{"formula": "cubic Cr6AlP", "sg": "No. 200", "xc": "DFT-HSE06", "conventional cell volume (Z = 1) [Å³]": 88.58}
{"formula": "monoclinic Ta2Ru2NiCo3", "sg": "No. 12", "xc": "DFT-HSE06", "cell volume V [Å³]": 202.7, "number of formula units Z": 2}
{"formula": "monoclinic RbBi(IO3)4", "sg": "No. 9", "xc": "r²SCAN+rVV10", "unit-cell volume (144 atoms) [Å³]": 2327, "volume per atom [Å³]": 16.16}
{"formula": "HfNbTe", "sg": "P4/nmm", "xc": "DFT-PBE", "cell volume (6 atoms) [Å³]": 145.9}
{"formula": "B2 IrAl", "sg": "No. 221", "xc": "PBE+D3", "unit cell volume (2 atoms) [Å³]": 26.62}
{"formula": "cubic NiCu2", "sg": "No. 225", "xc": "DFT (LDA)", "cell volume (Z = 4) [Å³]": 150.3}
{"formula": "monoclinic ScGa5N6", "sg": "No. 8", "xc": "TM", "remark": "doubtful: the cell isn't fully relaxed", "unit cell volume (24 atoms) [Å³]": 286.8, "volume per atom [Å³]": 11.95}
{"formula": "MgCdBe2Te4", "sg": "I-4", "xc": "DFT-r2SCAN", "unit cell volume [Å³]": 447.2, "number of atoms in the cell": 16}
{"formula": "fct FePt", "xc": "RPBE", "unit cell volume [Å³]": 28.76, "number of formula units Z": 1}
{"formula": "Tl2MgF8", "sg": "C2/m", "xc": "r²SCAN+rVV10", "volume of the unit cell (22 atoms) [Å³]": 281.6, "volume per atom [Å³]": 12.80}
{"formula": "orthorhombic Sr2Tl2Se5", "sg": "No. 46", "xc": "PET-OMAD-S (machine-learned potential)", "unit cell volume [Å³]": 1091, "number of atoms in the cell": 36, "volume per atom [Å³]": 30.31}
{"formula": "orthorhombic AgCu2AuSn2", "sg": "No. 63", "xc": "DFT-r2SCAN", "unit cell volume (Z = 4) [Å³]": 436.8}